* Sr2Cu2ZnO2S2 [I4/mmm]: BSE on r²SCAN S K-edge linear dichroism 0.13 Mb, BSE core-exciton binding energy of the first S K-edge peak -2.1 eV